DFT results

At the r2SCAN+rVV10 level, VO3 (C2/m) shows a mean Bader basin volume (V) of 6.8 Å³ and a mean Bader basin volume (O) of 14.9 Å³. According to r2SCAN+rVV10, ordered Sr0.5Ca0.5Se (P4/nmm) has an energy of formation of -2.34 eV per atom. At the r2SCAN+rVV10 with HSE06 band edges level, Cd-site In in ordered CdSe0.25S0.75 (Pmn2_1) (4b position, fractional coordinates 0.24, 0.66, 0.98, optimal growth conditions for forming the defect) shows a formation energy with Fermi level at valence band top (charge +1) of -1.53 eV and a formation energy with Fermi level at valence band top (charge 0) of 0.49 eV. According to r2SCAN meta-GGA, Zr3Rh4Sn (Pm) has an absorption of a small sphere in water (400 to 700 nm) of 11 μm²/μm³ and an absorption of a small sphere in water (700 to 1350 nm) of 5.4 μm²/μm³. At the HSE06 hybrid DFT level, a (10-10) slab of La3RhNi2Sn3 (P-62m) (6.4 Å thin film) shows a calculated band gap of 0.00 eV. At the r2SCAN meta-GGA level, Ca2CoPt3 (C2/m) shows a net moment of 0.00 μB per atom. According to r2SCAN meta-GGA, BaCu2V2O8 (I-42d) (T = 300 K) has a cubic forces at classical thermal displacements percent of harmonic of 15, a four phonon percent of heat carrying phonons scattering of 9 and a tunnelling percent of conductivity of 30. At the r2SCAN+rVV10 level, amorphous S7Sn8Te85 (remark: a learned potential made the glass) shows a harmonic heat capacity (500 K) of 0.206 J/(g K) and a harmonic heat capacity (600 K) of 0.206 J/(g K).